According to HSE, trigonal KMnSbI<sub>6</sub> [P312, No. 149] has a largest absolute integrated magnetization in any Mn atomic sphere of 4.62 Bohr magnetons.